Computed values

Crystal; Space group; Theory; Remark; Result
V3MgN; Pm-3m, cubic; r2SCAN+SOC; -; "volume of the unit cell 63.05 Å³; number of formula units Z 1"
IrSb; P6_3mc, hexagonal; LDA; -; "volume of the unit cell 94.46 Å³; number of atoms in the cell 4"
Ga2PdSe4; Fd-3m, cubic; r2SCAN+rVV10; -; volume of the unit cell (56 atoms) 1207 Å³
LiGa6Si; Cmc21; r2SCAN+rVV10; -; "volume of the unit cell 1299 Å³; number of atoms in the cell 64"
titanium orthosilicate; Cmmm, orthorhombic; SCAN; -; "volume of the unit cell (Z = 2) 109.4 Å³; volume per atom 9.117 Å³"
FeSc5S6; P-31m, trigonal; HSE06; not the ground state; volume of the unit cell (Z = 1) 210.3 Å³
zinc blende indium phosphide; F-43m, cubic; PBEsol; -; "volume of the unit cell 202.7 Å³; number of atoms in the cell 8; volume per atom 25.33 Å³"
Al3PBiSb; P3m1, trigonal; PBEsol; -; "volume of the unit cell 163.8 Å³; number of formula units Z 1"
gallium(II) sulfide; Pnnm, orthorhombic; PBEsol; -; volume of the unit cell (Z = 4) 160.2 Å³
Bi2SrO4; C2/c, monoclinic; HSE06+D3; -; "volume of the unit cell 2007 Å³; number of atoms in the cell 112"
Rh3Ti; Pm-3m, cubic; optB86b-vdW; -; "volume of the unit cell 55.84 Å³; number of formula units Z 1"
Sn2Sr8Ge; C2/m, monoclinic; r2SCAN; -; volume of the unit cell (22 atoms) 870.1 Å³
Au2Mo; Immm, orthorhombic; r2SCAN-L; -; volume of the unit cell (6 atoms) 101.7 Å³
Pd2ScLi; P4/mmm, tetragonal; r2SCAN; -; volume of the unit cell (4 atoms) 62.36 Å³
HgSnSe; Cmme; r2SCAN; -; volume of the unit cell (12 atoms) 331.6 Å³
Rh2YLa; Pm, monoclinic; HSE06; -; "volume of the unit cell (4 atoms) 88.61 Å³; volume per atom 22.15 Å³"